r2SCAN-L predicts that Y3GaN (Pm-3m, No. 221) has a volume per atom of 21 Å^3/atom.
r2SCAN shifted to the HSE06 gap gives Rb4AgCu3F12 (I4/mmm, No. 139) an ordinary index no at 589 nm (E ⊥ c) of 1.03 and a c-axis refractive index at 589 nm of 1.34.
SCAN gives Al3NPAs (Imm2, No. 44) (remark: doubtful: it includes the strain energy of another functional's geometry) a ΔEf of -0.7 eV/atom.
r2SCAN+rVV10 gives ZrCl4 (zirconium tetrachloride) (Pca21, No. 29) a hole effective mass along b of 2.9 m0, an effective mass of holes in the c direction of 8.8 m0 and a mh* (∥ a) of 40 m0.
DFT-r2SCAN gives Ag2ZnSiO4 (Pc) a bulk elastic modulus of 113 GPa.
DFT-PBEsol gives In2GaAl2N5 (R3m) a transverse elastic wave velocity in the polycrystal of 3.741 km/s and a θD^el of 534.5 K.
DFT-PBEsol gives vacancy-ordered double perovskite Cs2SnCl6 (Fm-3m) a lowest optical phonon frequency at Γ (imaginary shown as negative) of 46.28 cm^-1.
SOGGA predicts that BaCa2Ag3O6 (C2/m) (on the lattice of BaSr2Ag3O6) has an electronic density of states near the Fermi level (within about 0.4 eV) of 0.174 states/eV per atom.
PET-OMat-S (machine-learned potential) predicts that Rh2Al2Sn (P-3m1, No. 164) (remark: without LO-TO splitting) has a top zone-centre optical mode of 322 cm^-1.
DFT-r2SCAN gives Ba2CuO2Cl (R-3m, No. 166) (at 300 K) a lattice thermal conductivity along the a axis within a single 100 nm grain of 3.0 W/m-K, a b-axis lattice thermal conductivity of a single 100 nm grain of 3.0 W/m-K and a lattice thermal conductivity along the c axis within a single 100 nm grain of 2.1 W/m-K.
r2SCAN+rVV10 predicts that BiOI/PtSe2 bilayer has a binding energy between the layers of 12.63 meV/Å^2, an interlayer distance d of 3.611 Å and an interface dipole barrier of -0.112 eV.
HSE12s gives a (100)-oriented slab of Ti2In5 (about 10 Å thick, with Zn for the outermost In) a total magnetic moment per atom of 0.5 μB/atom.
DFT-r2SCAN predicts that the (100) surface of TeO2 (Ima2) (10.4 Å film) (remark: doubtful: the cells may differ in a second way, such as a distortion that only some of them made, so their differences needn't come from the stated change) has a surface IP of 7.1 eV.
MACE-MPA-0+D3(BJ) (machine-learned potential) gives LiThNSe (R-3m, No. 166) (+4.5% shear strain between [11-20] and [1-100]) a strain energy of 5.286 meV atom⁻¹ and a τ of 2.000 GPa.
DFT-PBEsol predicts that Sr4SbCl5 (Immm, No. 71) (on the lattice of Ba4SbCl5) (remark: without LO-TO splitting) has a top zone-centre optical mode of 160 cm^-1.
r2SCAN+rVV10 gives HgRuBr2F4 (C2/m) an electron effective mass m* of 29.00 m0.
r2SCAN+rVV10 predicts that Cs4Te3S3 (P21/m) has a density ρ of 4.48 g/cm^3, an energy relative to the most stable decomposition products of 24 meV atom⁻¹ and an atomisation energy per atom of 2.97 eV/atom.
DFT-PBEsol predicts that Li2InGaSe4 (I-42m, No. 121) (remark: doubtful) has a transverse elastic wave velocity in the polycrystal of 1.624 km/s and a θD^el of 187.4 K.
DFT-r2SCAN gives BaMg2SeS2 (Immm) (-1.5% uniaxial strain along [001]) a static dielectric constant κ of 15.
DFT-r2SCAN gives the (111) YMgAu2 surface (Fm-3m, No. 225) (top layer Mg, then Au) a WF of 3.6 eV.
DFT-r2SCAN predicts that CaAu10Sn (Pmmm, No. 47) has a real dielectric function ε1(633 nm) of -8.9 and an imaginary part of the relative permittivity at 633 nm of 12.
PBEsol+DMFT at 600 K with a fixed double counting gives Ti2MoCo4Al (P4/mmm, No. 123) (double counting: fixed, bands: pbesol, kelvin: 600) a percentage of magnetic-ion-derived states at the poorer edge of the DMFT gap Eg, reported as 0 if Eg is zero or set by a wide band of 0.00 %.
DFT (LDA) gives a neutral iridium-site vacancy in BaIr4Ge6 (I-42m, No. 121) (33-atom cell, from the pure elements) (remark: doubtful: it includes the strain energy of another functional's geometry) a formation enthalpy of 2.2 eV.
r2SCAN+rVV10 gives Pm-3m ThRh3(100) on Pnma MgB4(101) (remark: this method failed a lab check: work of separation) an interface separation energy of 4.03 J/m^2.
DD-RSH-CAM gives N vacancy in Mg2GaSbN4 (Pmn21) (site 2a at 0 0.34 0.13) (remark: further charges may be stable) an E(2+/1+) - E_VBM of 0.58 eV, an E_CBM - E(2+/1+) of 2.65 eV, an E(1+/0) - E_VBM of 3.19 eV and an E_CBM - E(1+/0) of 0.03 eV.
r2SCAN+rVV10 gives La4FeSb2S10 (Pbcm) a ΔEf of -1.7 eV/atom.
r2SCAN+rVV10 predicts that P-6m2 NbN(10-10) grown on R-3m LiRhO2(10-14) (remark: this method failed a lab check: work of separation) has an interface separation energy of 3.05 J/m^2.
r2SCAN+rVV10 gives Fm-3m LaS(100) grown on P-4m2 AlInAs2(001) [zincblende (100)] a closest atomic contact across the interface of 3.10 Å and a potential step due to the interface dipole of -1.69 eV.
DFT-r2SCAN predicts that Pd5Al2 (C2/c, No. 15) has a R(589 nm) of 60.16 %, a n(589 nm) of 2.173, an extinction coefficient κ (λ = 589 nm) of 3.428, a n(193 nm) of 1.422 and an extinction coefficient κ (λ = 193 nm) of 1.442.
r2SCAN+rVV10 gives Ge0.25Si0.39S0.36 glass (remark: a learned potential made the glass) a mean Born effective charge (BEC) on germanium atoms of 0.48 e, a mean Born effective charge (BEC) on sulfur atoms of -1.81 e and a mean Born effective charge (BEC) on silicon atoms of 1.36 e.
DFT-r2SCAN gives Ti6C2O2N (C2/m, No. 12) a calculated bandgap of 0.0 eV.
SevenNet-l3i5 (machine-learned potential) predicts that Y2Pt6B (Fm-3m, No. 225) has a volume per atom of 17 Å^3/atom.